Computed values

At the r2SCAN meta-GGA level, orthorhombic Eu4Ge4O11 in #35 shows a Eu 5d contribution to N(EF) in states per eV per Eu atom of 0.040, a Eu 4f contribution to N(EF) in states per eV per Eu atom of 4.21, a Ge 4s contribution to N(EF) in states per eV per Ge atom of 0.078, a Ge 4p contribution to N(EF) in states per eV per Ge atom of 0.040 and an O 2p contribution to N(EF) in states per eV per O atom of 0.074.

According to DFT (PBEsol), monoclinic VAu4 in #12 ((001) biaxial strain, ε∥ = -2.4%, ε⊥ = 0) has a nearest-neighbor distance averaged over all atoms of 2.748 angstrom, a shortest V–neighbor distance in the first coordination shell of 2.756 angstrom and a maximum distance from V to its first-shell neighbors of 2.856 angstrom.

At the r²SCAN+U level, triclinic Cu2Ti3W(PO4)6 in #1 shows an E_above_hull of 42 meV/atom and a crystal density of 3.68 g/cc.

According to r2SCAN meta-GGA, monoclinic Sr2TiIrO6 in #12 (temp. 300 K) (remark: metallic, and in good metals electrons carry most of the heat; the lattice part leaves out scattering by electrons, so may be too high) has a phonon thermal conductivity along the a axis of 4.3 W m⁻¹ K⁻¹, a κ_lat (b axis) of 4.6 W m⁻¹ K⁻¹ and a lattice thermal conductivity along the c axis of 4.6 W m⁻¹ K⁻¹.

At the r2SCAN meta-GGA level, ZrGa2-type TiAl2 shows a B0 of 118 GPa.

According to r²SCAN + spin-orbit coupling, holes in cubic CaTa2O6 in #200 has a thermoelectric power at room temperature and a carrier density of 1e+18 cm⁻³ of 750 μV/K, a thermoelectric power at room temperature and a carrier density of 1e+19 cm⁻³ of 552 μV/K, a thermoelectric power at room temperature and a carrier density of 1e+20 cm⁻³ of 355 μV/K and a thermoelectric power at room temperature and a carrier density of 1e+21 cm⁻³ of 166 μV/K.

According to r2SCAN meta-GGA, monoclinic VW4Al in #12 has a real relative permittivity (n² − k²) at 633 nm of 8.8 and an imaginary part of the dielectric function at 633 nm of 29.

According to r2SCAN meta-GGA, tetragonal Rb2BaPt2(CN)8 in #123 has a ⟨V_Bader⟩(Rb) of 28.2 Å³, a ⟨V_Bader⟩(Ba) of 26.4 Å³, a ⟨V_Bader⟩(Pt) of 20.5 Å³, a ⟨V_Bader⟩(C) of 10.9 Å³ and a ⟨V_Bader⟩(N) of 22.2 Å³.

At the r²SCAN+rVV10 level, monoclinic SnGeSe2 in #11 shows a per-atom electron population of the occupied Se(4p) states of 4.4 and a selenium 4p band centre (filled states only, Fermi level at zero) of -3.79 eV.

According to r2SCAN meta-GGA, LaNiRhGaSn in P4/nmm has an interband ε2 at 3 eV of 8.9 and an interband ε2 at 5 eV of 6.6.

According to r²SCAN with HSE06 band edges, C on the O site (C_O) in triclinic Au3ScO6 in #2 (2i, frac. coords. 0.18 0.14 0.65, atomic μ fixed by the host's decomposition phases) (remark: further charges may be stable) has an energy of defect formation with the Fermi level at the gap centre of 7.21 eV.

According to r²SCAN+rVV10, neutral Se on the Te site (Se_Te) (site 1 of 2) in trigonal WMoSSe2Te in #156 (48-atom supercell, elemental reference states) has a defect formation enthalpy ΔHf of -1.04 eV.

At the HSE06 + spin-orbit coupling level, the interface of GaAs with GaAsP (P content 31.25%), (001) orientation, at the in-plane lattice constant of AlAs shows a conduction band lineup (second layer measured from the first layer) of 0.163 eV, a valence band lineup (first layer measured from the second layer) of 0.077 eV, a calculated energy gap of the first layer of 1.271 eV and a calculated energy gap of the second layer of 1.512 eV.

According to r2SCAN meta-GGA, orthorhombic Co2Ir in #63 has a plasma frequency of 5.31 eV, an RMS Fermi velocity of 3.91 ×10⁵ m/s, a λ × ρ0 of 7.70 ×10⁻¹⁶ Ω m², a minimum plasma energy ħω_p of 3.91 eV, a Drude plasma energy (maximum over directions) of 5.93 eV and a resistivity × MFP along the best axis of 5.94 ×10⁻¹⁶ Ω m².

At the r2SCAN meta-GGA level, a dilute Bi solute in delta-WC (remark: it replaces W) shows a ΔH_sol at saturation of 8.07 eV and a volume change of 8.4 Å³ per solute atom.

According to r²SCAN + spin-orbit coupling, holes in hexagonal ZnS has a thermoelectric power at 600 K and a carrier density of 1e+18 cm⁻³ of 668 μV/K, a thermoelectric power at 600 K and a carrier density of 1e+19 cm⁻³ of 470 μV/K and a thermoelectric power at 600 K and a carrier density of 1e+20 cm⁻³ of 278 μV/K.